First-principles data

Gd2Ni2O5 [P4/mmm]
functional: r2SCAN+U
minimum nickel–oxygen bond distance d_min: 1.90 angstrom
minimum gadolinium–oxygen bond distance d_min: 2.44 angstrom

Cs2CaPuCl6 [No. 225]
functional: r2SCAN+rVV10
minimum calcium–chlorine bond distance d_min: 2.68 angstrom
minimum plutonium–chlorine bond distance d_min: 2.80 angstrom
minimum cesium–chlorine bond distance d_min: 3.87 angstrom

Cu5Au5In2 [C2/m]
functional: r2SCAN meta-GGA
shortest Cu–Cu bond length: 2.53 angstrom
minimum copper–gold bond distance d_min: 2.66 angstrom
minimum gold–indium bond distance d_min: 2.76 angstrom

Ba2PdPaS5 [No. 36]
functional: r2SCAN+rVV10
minimum palladium–sulfur bond distance d_min: 2.38 angstrom
minimum protactinium–sulfur bond distance d_min: 2.61 angstrom
minimum barium–sulfur bond distance d_min: 3.03 angstrom

potassium tetrafluorogallate (KGaF4) [No. 63]
functional: r2SCAN meta-GGA
minimum gallium–fluorine bond distance d_min: 1.83 angstrom
minimum potassium–fluorine bond distance d_min: 2.64 angstrom

BaCu2BS4 [No. 121]
functional: r2SCAN meta-GGA
minimum boron–sulfur bond distance d_min: 1.93 angstrom
minimum copper–sulfur bond distance d_min: 2.41 angstrom
minimum barium–sulfur bond distance d_min: 3.01 angstrom

Rb7NaBe2O6 [P-1]
functional: r2SCAN meta-GGA
minimum beryllium–oxygen bond distance d_min: 1.57 angstrom
minimum sodium–oxygen bond distance d_min: 2.32 angstrom
minimum rubidium–oxygen bond distance d_min: 2.69 angstrom

Cu2SiP2 [I-42d]
functional: r2SCAN meta-GGA
minimum silicon–phosphorus bond distance d_min: 2.24 angstrom
minimum copper–phosphorus bond distance d_min: 2.28 angstrom

La8P3Se5 [R-3m]
functional: r2SCAN+rVV10
minimum lanthanum–phosphorus bond distance d_min: 2.95 angstrom
minimum lanthanum–selenium bond distance d_min: 3.03 angstrom

ZnInSn2 [P4/mmm]
functional: r2SCAN meta-GGA
minimum zinc–tin bond distance d_min: 2.99 angstrom
shortest In–In bond length: 3.39 angstrom

Na2UPuSe4 [No. 10]
functional: r2SCAN+rVV10
minimum uranium–selenium bond distance d_min: 2.92 angstrom
minimum plutonium–selenium bond distance d_min: 2.94 angstrom
minimum sodium–selenium bond distance d_min: 3.01 angstrom

KLiNpBr6 [P-31c]
functional: r2SCAN+rVV10
minimum lithium–bromine bond distance d_min: 2.74 angstrom
minimum neptunium–bromine bond distance d_min: 2.77 angstrom
minimum potassium–bromine bond distance d_min: 3.21 angstrom